According to r2SCAN+rVV10 with HSE06 band edges, S on Se's site in GeSeS [P21/c] (in the growth that favours it most) has a ΔEf(q = 0) with the Fermi energy at the VBM of 0.04 eV. At the r²SCAN level, CsHgAlSe3 (010) [C2/c] (remark: perhaps lowered by a distortion) shows a surface energy γ of 0.13 J m-2. At the r²SCAN level, V5Fe2 [C2/m] shows a volume per atom of 12.7 Å³ per atom. According to r2SCAN+U, CuMnFe4O8 [F-43m] has a n(O 2p) per atom summed over filled states of 5.2. According to r²SCAN, LaCu4Au [F-43m] has a density of states at the Fermi energy including spin-orbit interaction of 0.38 per eV per atom. According to r²SCAN, La6CuAu5 [Immm] has a heat of formation of -0.71 eV/atom. According to r2SCAN+rVV10, Cd4ZnTe5 [R3m] has a distance to the convex hull of 14 meV/atom, a crystal binding energy relative to isolated atoms of 2.46 eV/atom, a density of 5.75 g/cm³ and a formation energy per atom including spin-orbit coupling of -0.499 eV/atom. At the r²SCAN level, UFe8Al4 [I4/mmm] shows an elastic stiffness constant C11 of 255 GPa, an elastic stiffness constant C12 of 40.7 GPa, an elastic stiffness constant C13 of 69.1 GPa, an elastic stiffness constant C33 of 247 GPa, an elastic stiffness constant C44 of 56.3 GPa and an elastic stiffness constant C66 of 34.7 GPa. At the r2SCAN with HSE06 band edges level, a Zn vacancy (V(Zn)) in ilmenite-type ZnSnO3 shows a zero-phonon line (ZPL) for electron capture at q = -1 of 1.93 eV, a relaxation energy for electron capture in charge state -1 of 1.03 eV, a ⟨ħω⟩ (e⁻ capture, initial q = -1) of 54 meV, a Huang–Rhys factor S (lower bound, electron capture, q = -1) of 19.1, a classical barrier height Eb for radiationless electron capture at defect charge -1 of 0.20 eV and a peak emission energy Eem for electron capture at charge -1 (if radiative) of 0.91 eV. According to full matrix elements in PBEsol, on HSE06's bands, CsRb2BP2 [C2/c] has an electron mobility calculated with full electron–phonon matrix elements of 35 cm² V⁻¹ s⁻¹. According to r2SCAN+U, Rb2UI5Cl [I4mm] has a net spin moment of 0.00 Bohr magnetons per atom. According to HSE06, AlIn2GaO4F4 [Cm] has a Debye temperature ΘD from the average sound velocity of 393.0 K. According to r²SCAN, ZrCoRu2B [P4/mmm] has a closest Co–B contact distance of 1.93 Å, a closest Ru–B contact distance of 2.06 Å and a closest Zr–Ru contact distance of 2.83 Å. According to SCAN, CsKNb2N4 [F-43m] has an electron band mass of 0.37 m0. According to r²SCAN, Hf2NbSn (110) [Cmcm] has a surface energy γ of 1.53 J m-2. According to r2SCAN+rVV10 shifted to the HSE06 gap, CH2N4 [P1] has an index of refraction at 589 nm along a principal axis tilted 28° from a of 1.45, a refractive index at 589 nm for light polarized at 44° to b of 1.77 and a refractive index n for 589 nm light polarised at 4° to the c axis of 1.82. At the r²SCAN level, ZrIrBe [Pmma] shows a net spin moment of 0.00 Bohr magnetons per atom. At the r²SCAN level, the (11-20) surface of C40 CrSi2 [P6222] (no spin) shows a surface energy γ of 2.26 J m-2. According to r²SCAN, La4Pt7 [C222] has a C_abs/V of a small sphere in water (400–700 nm) of 12 μm²/μm³ and a C_abs/V of a small sphere in water (700–1350 nm) of 6.9 μm²/μm³. At the r2SCAN+U level, CrAsO4 [Pnma] (at 600 K) shows a median mean free path of heat-carrying phonons of 31 nm, a median heat-carrier speed of 3.6 km/s and a median relaxation time of heat-carrying phonons of 7.2 ps. At the r²SCAN level, TiNbAl2 [I-4m2] shows a R at λ = 450 nm of 54 %, a R at λ = 550 nm of 52 %, a R at λ = 633 nm of 52 % and a R at λ = 650 nm of 52 %. According to r2SCAN+rVV10, Pm-3n Mo3Ge(100) on Fm-3m CaO(100) (remark: this method failed a lab check: work of separation) has an ideal work of separation of 1.63 J m-2. At the r²SCAN level, BaCu2S3 [Immm] shows an average Bader volume of Ba of 25.8 Å^3, an average Bader volume of Cu of 11.9 Å^3 and an average Bader volume of S of 23.9 Å^3. According to r²SCAN, CaTi2Ir2 [I4/mmm] has an elastic shear modulus of 33.8 GPa, a Young's modulus E of 93.6 GPa, a ν of 0.39, a density of 8.92 g/cm³, a bulk modulus of 136 GPa and an AU of 1.3. At the r²SCAN level, AgIrF7 [Pnma] shows an average QTAIM charge of Ag of 1.27 e, an average QTAIM charge of Ir of 2.56 e and an average QTAIM charge of F of -0.55 e. According to r²SCAN, La3Rh9Sn3Si2 [P-62m] has a density of states at the Fermi energy including spin-orbit interaction of 0.20 per eV per atom. At the LAK level, V4Mo3Mn [P4/mmm] (remark: doubtful: it includes the strain energy of another functional's geometry) shows a heat of formation of 0.00 eV/atom. At the r2SCAN+rVV10 level, C [Fmmm] (remark: elastically unstable) shows an elastic stiffness constant C44 of -3.2 GPa, an elastic stiffness constant C55 of 8.8 GPa and an elastic stiffness constant C66 of 454 GPa. According to r2SCAN+DMFT at 600 K with a fixed double counting, LuYMoFe3 [P63mc] (double counting: fixed, bands: r2scan, kelvin: 600) has a magnetic-ion character at the poorer band edge in DMFT, set to 0 if gapless or if a wide band determines the gap of 0.00 %. At the r2SCAN+U level, Sr7CaMn4Fe4O24 [R3m] shows a 4d-projected local density of states at the Fermi level per eV per strontium atom of 0.009, a 3d-projected local density of states at the Fermi level per eV per calcium atom of 0.010, a 3d-projected local density of states at the Fermi level per eV per manganese atom of 0.040, a 3d-projected local density of states at the Fermi level per eV per iron atom of 0.12 and a 2p-projected local density of states at the Fermi level per eV per oxygen atom of 0.29. According to r2SCAN+rVV10, TlSe-type InGaSe2 [I4/mcm] has a R at λ = 450 nm of 38 %, a R at λ = 550 nm of 38 %, a R at λ = 633 nm of 38 % and a R at λ = 650 nm of 38 %. According to TM, CaAgSCl [R-3m] (cell parameters taken from CaAgSeCl) has a theoretical band gap of 1.82 eV.